DFT results

## Sr2Pd5In3 (space group Ibam)
r2SCAN results
unit cell volume: 894.0 Å³
number of formula units Z: 4
volume per atom: 22.35 Å³

## Co2FePtNi2 (space group P4mm)
MACE-MPA-0 (machine-learned potential) results
unit cell volume: 72.63 Å³
number of atoms in the cell: 6

## Ta4Mo3 (space group I4/mmm)
r2SCAN results
unit cell volume (Z = 2): 236.3 Å³

## YSb3Se6 (space group P21/c)
r2SCAN results
unit cell volume: 1195 Å³
number of atoms in the cell: 40